{"formula": "Ag2AlBS4", "sg": "I-4", "case": "neutral sulfur vacancy", "xc": "r2SCAN+rVV10", "net magnetic moment of the vacancy supercell relative to the pristine supercell [μ_B]": 0.00}
{"formula": "Ge5As2Te8", "sg": "P-3m1", "case": "neutral tellurium vacancy", "xc": "r2SCAN+rVV10", "net magnetic moment of the vacancy supercell relative to the pristine supercell [μ_B]": 0.00}
{"formula": "K2Pd3Se4", "sg": "Fddd", "case": "neutral selenium vacancy", "xc": "r²SCAN", "net magnetic moment of the vacancy supercell relative to the pristine supercell [μ_B]": 0.00}
{"formula": "Na4Ag2MnCl8", "sg": "Pmmm", "case": "neutral silver vacancy", "xc": "r2SCAN+rVV10", "net magnetic moment of the vacancy supercell relative to the pristine supercell [μ_B]": -0.31}